Computed values

YIr4B4 (P4_2/n), hole-type charge carriers
functional: HSE06+SOC
highest power factor over relaxation time (300 K): 1.2 ×10¹⁰ W/(m K² s)
highest power factor over relaxation time (600 K): 1.5 ×10¹⁰ W/(m K² s)
highest power factor over relaxation time (900 K): 2.1 ×10¹⁰ W/(m K² s)

Li14P2O3N6 (P-3), conduction electrons
functional: r²SCAN+SOC
highest power factor over relaxation time (with a coefficient of at least 100 microvolt per K, 300 K): 8.3 ×10¹⁰ W/(m K² s)

HgZnS2 (I-42d), conduction electrons
functional: r²SCAN+SOC
highest power factor over relaxation time (300 K): 1.3 ×10¹⁰ W/(m K² s)
highest power factor over relaxation time (600 K): 3.6 ×10¹⁰ W/(m K² s)
highest power factor over relaxation time (900 K): 6.6 ×10¹⁰ W/(m K² s)

Na2S·5H2O (Cmcm), conduction electrons
functional: r²SCAN+SOC
highest power factor over relaxation time (300 K): 2.7 ×10¹⁰ W/(m K² s)
highest power factor over relaxation time (600 K): 7.5 ×10¹⁰ W/(m K² s)
highest power factor over relaxation time (900 K): 14 ×10¹⁰ W/(m K² s)

IrAsS (Pca21), holes
functional: r²SCAN+SOC
highest power factor over relaxation time (300 K): 26 ×10¹⁰ W/(m K² s)
highest power factor over relaxation time (600 K): 55 ×10¹⁰ W/(m K² s)
highest power factor over relaxation time (900 K): 71 ×10¹⁰ W/(m K² s)

PtSiSb (Pbca), hole-type charge carriers
functional: r²SCAN+SOC
remark: The undoped crystal's own electrons and holes change the coefficient by 10 μV/K or more up to 10¹⁸ per cm³ at 300 K, up to 10¹⁹ at 600 K and up to 10²⁰ at 900 K, and the second set's often at heavier doping and lower temperature too. Those values hang on the gap, and on giving electrons and holes the same relaxation time. HSE06 gives these bands a gap of 0.40 eV
highest power factor over relaxation time (300 K): 22 ×10¹⁰ W/(m K² s)
highest power factor over relaxation time (600 K): 52 ×10¹⁰ W/(m K² s)
highest power factor over relaxation time (900 K): 69 ×10¹⁰ W/(m K² s)

LuCuS2 (P3m1), holes
functional: r²SCAN+SOC
highest power factor over relaxation time (with a coefficient of at least 100 microvolt per K, 300 K): 9.0 ×10¹⁰ W/(m K² s)

TlCuPS3 (P21/c), electrons
functional: r²SCAN+SOC
highest power factor over relaxation time (300 K): 5.3 ×10¹⁰ W/(m K² s)
highest power factor over relaxation time (600 K): 14 ×10¹⁰ W/(m K² s)
highest power factor over relaxation time (900 K): 20 ×10¹⁰ W/(m K² s)

Hf(CN2)2 (Pbcn), conduction electrons
functional: HSE06+SOC
highest power factor over relaxation time (300 K): 8.0 ×10¹⁰ W/(m K² s)
highest power factor over relaxation time (600 K): 21 ×10¹⁰ W/(m K² s)

CuCd2GaTe4 (I-42m), conduction electrons
functional: r²SCAN+SOC
remark: The undoped crystal's own electrons and holes change the coefficient by 10 μV/K or more up to 10¹⁸ per cm³ at 900 K, and the second set's often at heavier doping and lower temperature too. Those values hang on the gap, and on giving electrons and holes the same relaxation time. r2SCAN usually makes a gap too narrow. HSE06 gives these bands a gap of 1.09 eV
highest power factor over relaxation time (with a coefficient of at least 100 microvolt per K, 300 K): 1.1 ×10¹⁰ W/(m K² s)
highest power factor over relaxation time (with a coefficient of at least 100 microvolt per K, 600 K): 12 ×10¹⁰ W/(m K² s)

AlPO4 (I-4), electrons
functional: r²SCAN+SOC
highest power factor over relaxation time (300 K): 3.1 ×10¹⁰ W/(m K² s)
highest power factor over relaxation time (600 K): 8.8 ×10¹⁰ W/(m K² s)
highest power factor over relaxation time (900 K): 16 ×10¹⁰ W/(m K² s)

InP3O9 (Cc), conduction electrons
functional: HSE06+SOC
highest power factor over relaxation time (300 K): 3.1 ×10¹⁰ W/(m K² s)
highest power factor over relaxation time (600 K): 8.6 ×10¹⁰ W/(m K² s)
highest power factor over relaxation time (900 K): 15 ×10¹⁰ W/(m K² s)

La3Y13O24 (C2), holes
functional: r²SCAN+SOC
highest power factor over relaxation time (300 K): 6.1 ×10¹⁰ W/(m K² s)
highest power factor over relaxation time (600 K): 6.9 ×10¹⁰ W/(m K² s)
highest power factor over relaxation time (900 K): 7.8 ×10¹⁰ W/(m K² s)

Ruddlesden–Popper Cs2SnI2Cl2, conduction electrons
functional: HSE06+SOC
highest power factor over relaxation time (with a coefficient of at least 100 microvolt per K, 600 K): 12 ×10¹⁰ W/(m K² s)
highest power factor over relaxation time (with a coefficient of at least 100 microvolt per K, 900 K): 30 ×10¹⁰ W/(m K² s)

LiBeP (P4/nmm), conduction electrons
functional: r²SCAN+SOC
highest power factor over relaxation time (300 K): 17 ×10¹⁰ W/(m K² s)
highest power factor over relaxation time (600 K): 53 ×10¹⁰ W/(m K² s)
highest power factor over relaxation time (900 K): 92 ×10¹⁰ W/(m K² s)

Sr2V2O7 (C2/m), hole-type charge carriers
functional: r²SCAN+SOC
highest power factor over relaxation time (300 K): 7.9 ×10¹⁰ W/(m K² s)
highest power factor over relaxation time (600 K): 13 ×10¹⁰ W/(m K² s)
highest power factor over relaxation time (900 K): 14 ×10¹⁰ W/(m K² s)

AsTeSe (C2/m), hole-type charge carriers
functional: HSE06+SOC
highest power factor over relaxation time (300 K): 17 ×10¹⁰ W/(m K² s)
highest power factor over relaxation time (600 K): 43 ×10¹⁰ W/(m K² s)
highest power factor over relaxation time (900 K): 67 ×10¹⁰ W/(m K² s)

BaCa4Te5 (C2/m), hole-type charge carriers
functional: HSE06+SOC
highest power factor over relaxation time (300 K): 5.1 ×10¹⁰ W/(m K² s)
highest power factor over relaxation time (600 K): 13 ×10¹⁰ W/(m K² s)
highest power factor over relaxation time (900 K): 22 ×10¹⁰ W/(m K² s)

Na3In(PO4)2 (C2/m), conduction electrons
functional: r²SCAN+SOC
highest power factor over relaxation time (300 K): 3.0 ×10¹⁰ W/(m K² s)
highest power factor over relaxation time (600 K): 8.3 ×10¹⁰ W/(m K² s)
highest power factor over relaxation time (900 K): 15 ×10¹⁰ W/(m K² s)

Hg4CdTeSe4 (I-4m2), hole-type charge carriers
functional: r²SCAN+SOC
remark: The undoped crystal's own electrons and holes change the coefficient by 10 μV/K or more up to 10¹⁹ per cm³ at 300 K, up to 10²⁰ at 600 K and up to 10²⁰ at 900 K, and the second set's often at heavier doping and lower temperature too. Those values, of which some even have their sign reversed, hang on the gap, and on giving electrons and holes the same relaxation time. r2SCAN can close a real gap
highest power factor over relaxation time (with a coefficient of at least 100 microvolt per K, 600 K): 12 ×10¹⁰ W/(m K² s)

BaGaTaO5 (C2/c), conduction electrons
functional: r²SCAN+SOC
highest power factor over relaxation time (with a coefficient of at least 100 microvolt per K, 300 K): 3.8 ×10¹⁰ W/(m K² s)

tetradymite (Bi2Te2S), conduction electrons
functional: HSE06+SOC
highest power factor over relaxation time (300 K): 2.2 ×10¹⁰ W/(m K² s)
highest power factor over relaxation time (600 K): 6.8 ×10¹⁰ W/(m K² s)

Cu2O (Fd-3m), holes
functional: r²SCAN+SOC
remark: The undoped crystal's own electrons and holes change the coefficient by 10 μV/K or more up to 10¹⁸ per cm³ at 900 K, and the second set's often at heavier doping and lower temperature too. Those values hang on the gap, and on giving electrons and holes the same relaxation time. r2SCAN usually makes a gap too narrow. HSE06 gives these bands a gap of 2.55 eV
highest power factor over relaxation time (300 K): 12 ×10¹⁰ W/(m K² s)
highest power factor over relaxation time (600 K): 34 ×10¹⁰ W/(m K² s)
highest power factor over relaxation time (900 K): 55 ×10¹⁰ W/(m K² s)

stannite Cu2HgSiTe4 (I-42m), electrons
functional: HSE06+SOC
highest power factor over relaxation time (300 K): 4.5 ×10¹⁰ W/(m K² s)
highest power factor over relaxation time (600 K): 13 ×10¹⁰ W/(m K² s)
highest power factor over relaxation time (900 K): 25 ×10¹⁰ W/(m K² s)